[DFT (PBEsol)] HfFeGa₅ (space group P4/mmm): cell volume = 110.1 Å³, number of atoms in the cell = 7
[DFT (r2SCAN)] scandium aluminate (ScAlO₃) (space group R3c): conventional cell volume (hexagonal axes) = 292.8 Å³, number of atoms in the cell = 30
[DFT (LDA)] CrPt₂Cd (space group P4/mmm): unit-cell volume = 58.45 Å³, number of formula units Z = 1, volume per atom = 14.61 Å³
[DFT (r2SCAN)] Fe₉Co₁₇Si₆ (space group Fm3̄m): cell volume V = 1412 Å³, number of formula units Z = 4
[SOGGA] AgAu₅Sn₄Sb₄ (space group P1̄): cell volume V = 327.5 Å³, number of formula units Z = 1, volume per atom = 23.40 Å³
[r2SCAN+U] Cs₃MnF₅ (space group P6₃/mcm): cell volume = 384.7 Å³, number of formula units Z = 2
[hybrid DFT (HSE06)] lithium chloride (LiCl) (space group P6₃mc): volume of the unit cell (Z = 2) = 82.40 Å³
[HSE03] Cd2Mn2SeTe3 (space group P3m1) (remark: not the ground state): cell volume V = 259.4 Å³, number of atoms in the cell = 8
[DFT (r2SCAN)] Y₄Au₃Al (space group Pmm2): volume of the conventional unit cell = 192.7 Å³, number of atoms in the cell = 8
[DFT (r2SCAN)] La₂Y₂Mg (space group C2/m): cell volume (Z = 2) = 333.9 Å³
[r2SCAN+D3] Cu₃Cl₄ (space group P4̄3m): volume of the unit cell (Z = 1) = 142.0 Å³, volume per atom = 20.28 Å³
[PET-OMAD-S (machine-learned potential)] copper antimony ditelluride (CuSbTe₂) (space group Pnma): volume of the conventional unit cell (Z = 4) = 451.5 Å³, volume per atom = 28.22 Å³
[DFT (PBE)] ordered PbZr₀.₅Ti₀.₅O₃ (space group P4/mmm): cell volume V (10 atoms) = 136.5 Å³
[DFT (PBEsol)] Ag₃Sn (space group P6₃/mmc): unit-cell volume = 145.5 Å³, number of atoms in the cell = 8
[r2SCAN+SOC] Pt₂SnSi₂ (space group P6₃/mmc): volume of the unit cell = 175.7 Å³, number of formula units Z = 2
[r2SCAN+U] LiV₄O₈ (space group I4̄m2): unit-cell volume = 281.1 Å³, number of atoms in the cell = 26
[PET-OMat-S (machine-learned potential)] antiperovskite La3InN (space group Pm-3m): cell volume (Z = 1) = 135.9 Å³, volume per atom = 27.18 Å³
[PET-OMAD-S+D3(BJ) (machine-learned potential)] LiGaS2 (space group Pna21): unit cell volume (Z = 4) = 303.5 Å³
[r2SCAN+rVV10] SnIrS₄ (space group C2/m): cell volume = 548.9 Å³, number of atoms in the cell = 24, volume per atom = 22.87 Å³
[BKS (force field)] SiO2 (space group Fddd): unit cell volume = 660.2 Å³, number of atoms in the cell = 48
[r2SCAN+U] NiAlO₂ (space group P2₁/m): cell volume V = 79.12 Å³, number of formula units Z = 2
[r2SCAN+U] lithium metatitanate (Li₂TiO₃) (space group Fddd): volume of the unit cell = 844.8 Å³, number of atoms in the cell = 96, volume per atom = 8.800 Å³
[DFT (r2SCAN)] In2AlSb3 (space group Imm2): unit cell volume (Z = 2) = 397.9 Å³
[DFT (PBEsol)] TlCdPCl₆ (space group P312): unit-cell volume (Z = 1) = 254.9 Å³, volume per atom = 28.33 Å³